Simulation summary

Within HSE06, In3GaAs2Sb2 (C2/m, No. 12) is found to have a unit-cell volume of 390.2 Å³, a number of formula units Z of 2 and a volume per atom of 24.39 Å³.

Within r2SCAN, Ba4MgIn (P4/mmm, No. 123) is found to have a cell volume (Z = 1) of 295.3 Å³.

YNi2Zn4 (I4/mmm, No. 139) was studied in WC, where its unit-cell volume (Z = 2) equals 196.2 Å³ and its volume per atom equals 14.01 Å³.

Within HSE06, Ba3GeSe4 (P4/mmm) is found to have a unit cell volume of 267.5 Å³ and a number of atoms in the cell of 8.